Simulation summary

With r2SCAN+U, we obtain for NiAlW2O8 (P1) a largest sphere-integrated spin magnetic moment of 1.66 Bohr magnetons. Calculations on Ti2Fe2CoIrGa2 (P-4m2) with DFT-r2SCAN yield a largest sphere-integrated spin magnetic moment of 0.72 Bohr magnetons. Calculations on the Zr-Co-In compound ZrCoIn (Pmma) with DFT-r2SCAN yield a largest sphere-integrated spin magnetic moment of 1.26 Bohr magnetons and an energy difference E_non-AM − EAM between the most stable non-altermagnetic and altermagnetic orders of -14 meV per magnetic atom. With DFT-r2SCAN, we obtain for the gallium chromium titanium selenide GaCrTi3Se8 (R3m) a largest sphere-integrated spin magnetic moment of 2.84 Bohr magnetons. With r2SCAN+U, we obtain for LiFe(HPO3)2 (I-42d) a largest sphere-integrated spin magnetic moment of 4.06 Bohr magnetons, a mean spin splitting ⟨ΔEs⟩ of the filled bands (topmost 1 eV) of 0.019 eV, an average spin splitting within 1 eV above the conduction band minimum of 0.001 eV and an energy difference E_non-AM − EAM between the most stable non-altermagnetic and altermagnetic orders of 1.9 meV per magnetic atom. With r2SCAN+U, we obtain for MnSnF6 (R-3) a largest sphere-integrated spin magnetic moment of 4.27 Bohr magnetons. With DFT-r2SCAN, we obtain for K2Ag(CO3)2 (C2/m) a largest sphere-integrated spin magnetic moment of 0.25 Bohr magnetons. Calculations on GaHfMoO6 (P42nm) with r2SCAN+U yield a largest sphere-integrated spin magnetic moment of 0.55 Bohr magnetons, a mean spin splitting ⟨ΔEs⟩ of the filled bands (topmost 1 eV) of 0.033 eV, an average spin splitting within 1 eV above the conduction band minimum of 0.045 eV and an energy difference E_non-AM − EAM between the most stable non-altermagnetic and altermagnetic orders of 0.1 meV per magnetic atom. With DFT-r2SCAN, we obtain for Y5Co2Sn (I4/mcm) a largest sphere-integrated spin magnetic moment of 1.44 Bohr magnetons and an energy difference E_non-AM − EAM between the most stable non-altermagnetic and altermagnetic orders of -66 meV per magnetic atom. With r2SCAN+rVV10, we obtain for the Gd-Pd-Bi compound GdPdBi (F-43m) a largest sphere-integrated spin magnetic moment of 7.07 Bohr magnetons. With DFT-r2SCAN, we obtain for CeFeSi-type GdTiGe a largest sphere-integrated spin magnetic moment of 7.31 Bohr magnetons. With DFT-r2SCAN, we obtain for the rubidium sodium palladium fluoride Rb2NaPdF6 (I4/mmm) a largest sphere-integrated spin magnetic moment of 0.61 Bohr magnetons. With DFT-r2SCAN, we obtain for the barium lanthanum germanide BaLaGe (Cmcm) a largest sphere-integrated spin magnetic moment of 0.12 Bohr magnetons and an energy difference E_non-AM − EAM between the most stable non-altermagnetic and altermagnetic orders of -0.9 meV per magnetic atom. Calculations on Ba3FeSb2O9 (C2/m) with r2SCAN+U yield a largest sphere-integrated spin magnetic moment of 3.45 Bohr magnetons. With DFT-r2SCAN, we obtain for the Ti-Nb-Pd compound Ti5Nb2Pd (I4/mmm) a largest sphere-integrated spin magnetic moment of 0.94 Bohr magnetons. Calculations on layered LiFeO2 (R-3m) with r2SCAN+U yield a largest sphere-integrated spin magnetic moment of 4.00 Bohr magnetons. In the lab, LiFeO2 (tetragonal, I41/amd) shows an ordered moment of 4.5 μB (for Fe, 77 K).